Task: estimate the PBE result for Lu3Ho2Ni2In4 (space group Pbam).
Answer: unit cell volume (Z = 2) 498.5 Å³ and volume per atom 22.66 Å³

Q: What does MACE-MPA-0 (machine-learned potential) give for Ti$_{3}$ZrN$_{4}$O$_{2}$ (space group Cm, #8)?
A: The volume of the unit cell is 238.3 Å³, the number of formula units Z is 2 and the volume per atom is 11.92 Å³.

Task: estimate the HSE06 result for ordered Mg$_{0.6}$Zn$_{0.4}$S (space group R$\bar{3}$m, #166).
Answer: unit cell volume (hexagonal axes, 30 atoms) 512.1 Å³

Q: What does r2SCAN give for Nb$_{6}$ON$_{5}$ (space group I4/mmm, #139)?
A: The volume of the unit cell is 304.8 Å³ and the number of formula units Z is 2.

Task: estimate the r2SCAN result for MoIn$_{23}$Sc$_{8}$S$_{48}$ (space group R3, #146).
Answer: unit cell volume (hexagonal axes) 5268 Å³ and number of formula units Z 3

Task: estimate the r2SCAN result for strontium gallate (space group P2$_{1}$, #4).
Answer: unit cell volume (Z = 4) 404.7 Å³

Q: What does HSE06 give for Al$_{5}$IrHf$_{2}$ (space group C2/m, #12)?
A: The volume of the conventional unit cell is 271.4 Å³ and the number of atoms in the cell is 16.

Task: estimate the SevenNet-l3i5 (machine-learned potential) result for CsNa2ScP2O8 (space group P-3m1).
Answer: unit-cell volume 198.3 Å³ and number of formula units Z 1

Task: estimate the TM result for NiCoB$_{2}$ (space group Amm2, #38).
Answer: unit cell volume 61.71 Å³, number of formula units Z 2 and volume per atom 7.714 Å³

Q: What does SevenNet-0 (machine-learned potential) give for ZnCu$_{6}$Ge (space group P$\bar{6}$m2, #187)?
A: The unit cell volume is 100.2 Å³ and the number of atoms in the cell is 8.

Q: What does PET-MAD-S 1.6 (machine-learned potential) give for SrCdSi3 (space group I4mm)?
A: The volume of the unit cell (Z = 2) is 211.3 Å³.

Task: estimate the r2SCAN+rVV10 result for SnGeTe2 (space group R3m).
Answer: cell volume V (hexagonal axes) 355.8 Å³ and number of formula units Z 3

Q: What does HSE06 give for Sn$_{2}$InAg$_{7}$ (space group C2/m, #12)?
A: The volume of the conventional unit cell is 390.0 Å³ and the number of formula units Z is 2.

Q: What does MACE-MPA-0 (machine-learned potential) give for HfGe$_{3}$ (space group I4/mmm, #139)?
A: The volume of the unit cell is 297.3 Å³ and the number of formula units Z is 4.

Q: What does r2SCAN+D4 give for CuHS (space group Pnma, #62)?
A: The unit cell volume is 153.0 Å³ and the number of formula units Z is 4.

Q: What does PBE give for Be$_{2}$MgB$_{2}$N$_{4}$ (space group P4/m, #83)?
A: The cell volume (18 atoms) is 128.0 Å³ and the volume per atom is 7.110 Å³.